DFT results

Na2Cm2Ti3O10 (space group I4/mmm) / DFT-r2SCAN / mh* (ab plane): 3.3 m_0
monoclinic CsS3Th (space group C2/m, monoclinic) / r²SCAN+rVV10 / b-axis hole mass mh,b: 1.8 m_0 / effective mass of holes at 26° to the ab-plane normal: 9.7 m_0
tetragonal Ba2OSe (space group I-42d, tetragonal) / r²SCAN+rVV10 / mh* (ab plane): 2.1 m_0 / m*h,∥c: 5.5 m_0
2H-Se2Ta / r²SCAN+rVV10 / mh* (ab plane): 1.1 m_0 / m*h,∥c: 2.8 m_0
tetragonal ordered Hf0.5Ti0.5O2 (space group I41md, tetragonal) / DFT-r2SCAN / mh* (ab plane): 1.8 m_0 / m*h,∥c: 2.6 m_0
SrCuF5 (space group C2/c) / DFT-r2SCAN / b-axis hole mass mh,b: 4.6 m_0 / mh* (⊥ bc plane): 13 m_0
tetragonal Cd2F8MnSr (space group I-4, tetragonal) / r²SCAN+U / mh* (ab plane): 22 m_0
monoclinic GeLi2Rb2S4 (space group C2/c, monoclinic) / r²SCAN+rVV10 / mh* (10° from a): 1.4 m_0 / effective mass of holes at 10° to the ab-plane normal: 4.8 m_0
orthorhombic AuCsS (space group Cmcm, orthorhombic) / r²SCAN+rVV10 / m*h,∥c: 0.60 m_0 / mh* along a: 1.2 m_0 / b-axis hole mass mh,b: 4.3 m_0
orthorhombic AlBa2ScTe5 (space group Cmc21, orthorhombic) / r²SCAN+rVV10 / b-axis hole mass mh,b: 0.48 m_0 / m*h,∥c: 1.4 m_0 / mh* along a: 1.6 m_0
orthorhombic C7H6CuN4 (space group Cmcm, orthorhombic) / r²SCAN+rVV10 / m*h,∥c: 3.2 m_0 / mh* along a: 14 m_0
Cs5S3 (space group I4/m) / r²SCAN+rVV10 / mh* (ab plane): 2.4 m_0 / m*h,∥c: 5.8 m_0
MnPaP2N6 (space group C2/c) / DFT-r2SCAN / mh* (8° from a): 4.4 m_0 / b-axis hole mass mh,b: 4.6 m_0 / effective mass of holes at 8° to the ab-plane normal: 18 m_0
monoclinic Br8KLaPb2 (space group P2/m, monoclinic) / r²SCAN+rVV10 / effective mass of holes at 3° to the ab-plane normal: 1.0 m_0 / mh* (3° from a): 2.2 m_0 / b-axis hole mass mh,b: 7.8 m_0
monoclinic H10N6P2S (space group P21/c, monoclinic) / r²SCAN+rVV10 / b-axis hole mass mh,b: 2.9 m_0 / m*h,∥c: 4.6 m_0
monoclinic C12H15BrN2O2 (space group P21/m, monoclinic) / r²SCAN+rVV10 / b-axis hole mass mh,b: 3.0 m_0 / mh* (3° from a): 20 m_0
La3UO7 (space group Cmcm) / r²SCAN+U / m*h,∥c: 14 m_0
monoclinic C14H6N4O7 (space group P21, monoclinic) / r²SCAN+rVV10 / b-axis hole mass mh,b: 26 m_0 / mh* (3° from a): 39 m_0
triclinic C16H28N2NiO8 (space group P-1, triclinic) / r²SCAN+rVV10 / effective hole mass along a direction tilted 4° from the c axis: 9.5 m_0 / hole eff. mass (4° from bc-plane normal): 19 m_0
tetragonal Ag2CuF8Tl (space group I-4, tetragonal) / DFT-r2SCAN / mh* (ab plane): 3.8 m_0
triclinic C3H3N3S3 (space group P-1, triclinic) / r²SCAN+rVV10 / effective hole mass along a direction tilted 7° from the c axis: 1.4 m_0 / hole eff. mass (6° from bc-plane normal): 3.0 m_0 / hole effective mass at 21° from the normal to the ac plane: 7.6 m_0
TlCdBr3 (space group Pnma) / r²SCAN+rVV10 / b-axis hole mass mh,b: 0.71 m_0 / mh* along a: 1.1 m_0 / m*h,∥c: 3.7 m_0
triclinic S5Sr2Te2 (space group P-1, triclinic) / r²SCAN+rVV10 / hole eff. mass (12° from bc-plane normal): 0.85 m_0 / effective mass of holes at an angle of 13° to [111]: 1.8 m_0 / effective mass of holes at an angle of 15° to [01−1]: 4.4 m_0
BaSi(BO3)2 (space group R-3) / DFT-r2SCAN / mh* (ab plane): 3.9 m_0 / m*h,∥c: 3.2 m_0